First-principles data

We ran GFN1-xTB (tight binding) on rhombohedral CSi₄ in R3̄m and found that its conventional cell volume (hexagonal axes, Z = 6) is 524.0 Å³. We ran BEEF-vdW on hexagonal ScNi₃Si₂ in P6/mmm and found that its conventional cell volume (6 atoms) is 79.79 Å³. We ran SevenNet-l3i5 (machine-learned potential) on rhombohedral InAl₃O₆ in R3 and found that its conventional cell volume (hexagonal axes) is 292.0 Å³ and its number of formula units Z is 3. We ran SevenNet-l3i5 (machine-learned potential) on rhombohedral Ce₆IrO₁₂ in R3̄ and found that its conventional cell volume (hexagonal axes, Z = 3) is 843.1 Å³ and its volume per atom is 14.79 Å³. We ran r2SCAN+U on triclinic Cu₈MgMn₇O₁₆ in P1̄ and found that its conventional cell volume (32 atoms) is 366.1 Å³. When MgPbP2 in I-42d is calculated with HSE, the conventional cell volume (Z = 4) is 419.3 Å³. When ThIrSn in P-62m is calculated with LDA, the conventional cell volume (Z = 3) is 195.1 Å³ and the volume per atom is 21.68 Å³. We ran PET-OMat (a learned potential that was trained on PBE), at its own relaxed structure and not DFT's on alpha-P₄S₃ and found that its conventional cell volume (56 atoms) is 1844 Å³. We ran GGA-PBE on orthorhombic Hf₂ZrTiO₈ in Pmm2 and found that its conventional cell volume is 163.8 Å³ and its number of formula units Z is 1. We ran r²SCAN on rhombohedral CaTl₂Se₂O₈ in R3̄m and found that its conventional cell volume (hexagonal axes) is 618.2 Å³ and its number of formula units Z is 3. When orthorhombic CoNi₃ in Cmmm is calculated with r²SCAN, the conventional cell volume (Z = 2) is 84.64 Å³. We ran r²SCAN on monoclinic GeTa₂MoO₁₀ in Cm and found that its conventional cell volume (Z = 2) is 470.7 Å³ and its volume per atom is 16.81 Å³. When orthorhombic Li₂PdP₂O₇ in Imma is calculated with r²SCAN, the conventional cell volume is 597.6 Å³, the number of atoms in the cell is 48 and the volume per atom is 12.45 Å³. When orthorhombic CsLaHf₂O₆ in Amm2 is calculated with GGA-PBE, the conventional cell volume (20 atoms) is 294.5 Å³. When trigonal Pt₂AgSe₃ in P3̄m1 is calculated with SOGGA, the conventional cell volume (12 atoms) is 234.5 Å³. When monoclinic WGa in C2/m is calculated with r²SCAN, the conventional cell volume (Z = 80) is 2902 Å³ and the volume per atom is 18.14 Å³.